{"formula": "Pmn21 Cu2CdSiSe4(010) on P-3m1 Mg3Sb2(10-11)", "xc": "r2SCAN+rVV10 with HSE06 band edges", "valence band offset of Cu2CdSiSe4 with respect to Mg3Sb2 [eV]": -1.32, "conduction band offset of Cu2CdSiSe4 with respect to Mg3Sb2 [eV]": -0.26}
{"formula": "HfSiO4(110) grown on CrN(100)", "xc": "r2SCAN+rVV10 with HSE06 band edges", "valence band offset of HfSiO4 with respect to CrN [eV]": -3.55, "conduction band offset of HfSiO4 with respect to CrN [eV]": 2.12}
{"formula": "ZnAl2Te4(100) grown on monoclinic Ga2O3(100)", "xc": "r2SCAN+rVV10 with HSE06 band edges", "valence band offset of ZnAl2Te4 with respect to Ga2O3 [eV]": 1.71, "conduction band offset of ZnAl2Te4 with respect to Ga2O3 [eV]": -0.27}
{"formula": "V2O5(001) grown on AlGaN2(010) [wurtzite (10-10)]", "xc": "r2SCAN+rVV10 with HSE06 band edges", "valence band offset of V2O5 with respect to AlGaN2 [eV]": -1.57, "conduction band offset of V2O5 with respect to AlGaN2 [eV]": -3.13}
{"formula": "Pnma PrScO3(001) on Pm-3m BaSnO3(110)", "xc": "r2SCAN+rVV10 with HSE06 band edges", "remark": "4f levels left out", "valence band offset of PrScO3 with respect to BaSnO3 [eV]": 0.481, "conduction band offset of PrScO3 with respect to BaSnO3 [eV]": 3.96}
{"formula": "Fm-3m NaH(100) on C2/m In2Ge2O7(010)", "xc": "r2SCAN+rVV10 with HSE06 band edges", "valence band offset of NaH with respect to In2Ge2O7 [eV]": 2.36, "conduction band offset of NaH with respect to In2Ge2O7 [eV]": 3.38}
{"formula": "ThS2(001) grown on Sb2Te3(0001)", "xc": "r2SCAN+rVV10 with HSE06 band edges", "valence band offset of ThS2 with respect to Sb2Te3 [eV]": -0.351, "conduction band offset of ThS2 with respect to Sb2Te3 [eV]": 1.09}
{"formula": "C2/c V2Se9(110) on Fm-3m Ar(100)", "xc": "r2SCAN+rVV10 with HSE06 band edges", "valence band offset of V2Se9 with respect to Ar [eV]": 5.20, "conduction band offset of V2Se9 with respect to Ar [eV]": -3.67}
{"formula": "CaNb2O6(010) grown on rhombohedral Al2O3(01-12)", "xc": "r2SCAN+rVV10 with HSE06 band edges", "valence band offset of CaNb2O6 with respect to Al2O3 [eV]": -0.60, "conduction band offset of CaNb2O6 with respect to Al2O3 [eV]": -3.51}
{"formula": "P-4m2 InGaAs2(001) [zincblende (100)] on F-43m ZnSe(100), fit 2", "xc": "r2SCAN+rVV10 with dielectric-dependent hybrid r2SCAN band edges", "remark": "not checked against measurements", "valence band offset of InGaAs2 with respect to ZnSe [eV]": 0.84, "conduction band offset of InGaAs2 with respect to ZnSe [eV]": -1.32}
{"formula": "MgO(100) grown on Ba2ZnN2(001)", "xc": "r2SCAN+rVV10 with HSE06 band edges", "valence band offset of MgO with respect to Ba2ZnN2 [eV]": -2.49, "conduction band offset of MgO with respect to Ba2ZnN2 [eV]": 3.02}
{"formula": "CuAlSe2(101) grown on ZnGeAs2(101), coincidence cell 2", "xc": "r2SCAN+rVV10", "remark": "this method missed its lab check", "valence band offset of CuAlSe2 with respect to ZnGeAs2 [eV]": -0.73, "conduction band offset of CuAlSe2 with respect to ZnGeAs2 [eV]": 0.20}